[DFT (r2SCAN)] Eu2VO4 (space group I4/mmm) (remark: the magnetic order is undecided): net moment = 0.00 μB/formula unit